{"formula": "Sc3CoGa3Sn2", "sg": "P-62m", "case": "(10-10)-oriented surface, 18.0 Å thick layer", "xc": "GGA-PBEsol", "surface energy σ [J m⁻²]": 0.99}
{"formula": "CdSiN2", "sg": "Pna2_1", "case": "(110)-oriented surface", "xc": "r2SCAN+rVV10", "surface energy σ [J m⁻²]": 1.99}